1. MnKHP3O10 [C2/c], (110)-oriented surface, a half layer of MnH termination above K, from the bulk band edges: HSE06 surface ionization energy 7.40 eV
2. CrZnKF6 [P-31c]: r2SCAN+U shifted to the HSE06 gap onset of direct absorption at 1 per μm 6.04 eV, calculated onset above band gap 0.06 eV, onset of direct absorption at 10 per μm 8.37 eV, direct absorption at 589 nm 0.00 per μm, efficiency of an ideal solar cell 0.5 μm thick by direct absorption 0.0 %
3. In3Ni2 [P-3m1], +1% biaxial strain parallel to (11-20): MS0 calculated band gap 0.00 eV
4. chalcopyrite zinc tin nitride: r2SCAN highest mode slope 5.0 cm-1/GPa, highest mode Gruneisen parameter 1.13, least Gruneisen parameter of modes from 50 cm-1 -0.1, bulk modulus 152 GPa